* monoclinic Sr2HoRuO6 (P2_1/c, No. 14): DFT (r2SCAN) constant-volume heat capacity at 50 K 41 J/(mol K), constant-volume heat capacity at 100 K 100 J/(mol K), constant-volume heat capacity at 200 K 170 J/(mol K), constant-volume heat capacity at 298 K 203 J/(mol K), constant-volume heat capacity at 600 K 235 J/(mol K), constant-volume heat capacity at 1000 K 244 J/(mol K)